compound & symmetry & functional & result \\
\hline
Ti2Ta5Hf & I4/mmm & r²SCAN & unit cell volume (16 atoms) 290.9 Å³; volume per atom 18.18 Å³ \\
Co$_{4}$GeSi$_{3}$ & R3 & GGA-PBE & unit cell volume (hexagonal axes, 24 atoms) 270.2 Å³ \\
SO2 & Aea2 & r²SCAN+D3(BJ) & unit cell volume (Z = 4) 202.5 Å³; volume per atom 16.87 Å³ \\
Na$_{2}$MoO$_{4}$ & Fd$\bar{3}$m & r²SCAN+rVV10 & unit cell volume 733.0 Å³; number of formula units Z 8 \\